{"compound": "Zn₂BiSbO₆", "space_group": "#146", "method": "DFT (r2SCAN)", "remark": "signs depend on the cell's orientation", "linear electrooptic coefficient r33 (electronic only) [pm/V]": -1.72, "linear electrooptic coefficient r51 (electronic only) [pm/V]": -0.23, "linear electrooptic coefficient r11 (electronic only) [pm/V]": 0.02, "linear electrooptic coefficient r22 (electronic only) [pm/V]": -0.02, "linear electrooptic coefficient r41 (electronic only) [pm/V]": 0.00, "linear electrooptic coefficient r13 (electronic only) [pm/V]": -0.23}
{"compound": "ScSb₂Se₄Br", "space_group": "#12", "method": "optB88-vdW", "remark": "doubtful: it includes the strain energy of another functional's geometry", "formation energy from the elements [eV/atom]": -0.9}
{"compound": "SnPt₃La", "space_group": "#99", "method": "DFT (r2SCAN)", "N(EF) including spin-orbit coupling [per eV per atom]": 0.38}
{"compound": "Sn₃Pb₃S₂Se₄", "space_group": "#164", "system": "uniaxial strain ε = +2.25% along [1-100]", "method": "DFT (r2SCAN)", "unit-cell parameter a [Å]": 4.330, "lattice constant c [Å]": 20.73, "crystallographic density Dx [g/cm³]": 6.791, "mean nearest-neighbour distance [Å]": 2.999, "shortest Pb–X distance (X in the first shell) [Å]": 2.985, "d_max from Pb to its first coordination shell [Å]": 3.091}
{"compound": "Ga₂Ni₁₅FeSb₂", "space_group": "#166", "method": "DFT (r2SCAN)", "crystallographic density Dx [g/cm³]": 9.42, "energy above the convex hull of competing phases [meV atom⁻¹]": 31, "crystal binding energy relative to isolated atoms [eV/atom]": 4.42, "DOS at the Fermi level [per eV per atom]": 0.59}
{"compound": "C15H15N3S", "space_group": "P-1", "method": "r2SCAN+rVV10", "hole mass mh at 32 degrees from [11−1] [mₑ]": 6.8, "hole mass mh at 11 degrees from [101] [mₑ]": 7.4, "mh* (18° from b*) [mₑ]": 40}
{"compound": "FeInO4", "space_group": "I41md", "method": "DFT-PBEsol", "largest on-site spin moment [μ_B]": 2.050}
{"compound": "CuZn2GaS4", "space_group": "I-42m", "system": "temperature: 300", "method": "Boltzmann equation in PET-MAD, on a structure that the potential relaxed and DFT didn't", "directionally averaged lattice contribution to the thermal conductivity at room temperature (MLFF + BTE) [W/(m·K)]": 12.05, "lattice thermal conductivity along the most conductive direction at room temperature from the Boltzmann transport equation with a machine-learned potential [W/(m·K)]": 12.16, "lattice thermal conductivity along the least conductive direction at room temperature (BTE, machine-learned potential) [W/(m·K)]": 11.82, "ratio of maximum to minimum directional lattice thermal conductivity at room temperature from the Boltzmann transport equation with a machine learning interatomic potential": 1.03, "isotopically pure mean κL at room temperature (MLIP, BTE) [W/(m·K)]": 12.21, "mean relative phonon linewidth at room temperature (BTE, machine-learning potential) [%]": 2.53}
{"compound": "Au₂LaAs₂", "space_group": "#63", "method": "DFT (r2SCAN)", "real permittivity ε′ at 633 nm": 2.3, "imaginary part of the dielectric constant at a wavelength of 633 nm": 20}
{"compound": "TaV₃N", "space_group": "#221", "method": "SevenNet-0 (machine-learned potential)", "frequency of the lowest Γ-point optical mode (negative values denote imaginary frequencies) [1/cm]": -139.3}
{"compound": "Ga₂InY₂", "space_group": "#127", "method": "DFT (r2SCAN)", "Im ε_inter at ħω = 3 eV": 13, "Im ε_inter at ħω = 5 eV": 7.3}
{"compound": "Ge₇S₅SeTe", "space_group": "#160", "method": "MACE-MPA-0 (machine-learned potential)", "Hill shear modulus [GPa]": 15.79, "VRH Young's modulus [GPa]": 41.30, "elastic tensor component C11 [GPa]": 80.40, "elastic tensor component C12 [GPa]": 29.06, "elastic tensor component C13 [GPa]": 29.22, "elastic tensor component C33 [GPa]": 30.89}
{"compound": "K3AuI2", "space_group": "I4/mmm", "method": "r2SCAN+D3(BJ)", "frequency of the lowest Γ-point optical mode (negative values denote imaginary frequencies) [1/cm]": 20.04, "mean electronic dielectric constant ε∞": 3.107, "direction-averaged n(0)": 1.763, "Δn (ne − no)": -0.011}
{"compound": "ZnCaBa₄Si₈B₄O₂₈", "space_group": "#8", "method": "PBE0", "atomic volume [Å³/atom]": 13}
{"compound": "Ta6Ru5Rh", "space_group": "C2/m", "method": "DFT (r2SCAN)", "Im ε_inter at ħω = 0.5 eV": 71, "Im ε_inter at ħω = 0.75 eV": 44, "Im ε_inter at ħω = 1 eV": 37, "Im ε_inter at ħω = 1.25 eV": 29, "Im ε_inter at ħω = 1.5 eV": 29, "Im ε_inter at ħω = 2 eV": 30}
{"compound": "ZrTe₂(0001) grown on PbCl₂(101)", "method": "r2SCAN+rVV10", "shortest nearest-neighbor distance across the interface [Å]": 3.35, "interface dipole potential step ΔV [eV]": -0.16}